With r²SCAN, we obtain for FeGeNi (P-62m, #189) a magnetic moment of 0.00 μB per formula unit.
Calculations on Ag2HgSnTe2S2 (C2) with r2SCAN+rVV10 yield a magnetic moment of 0.00 μB per formula unit.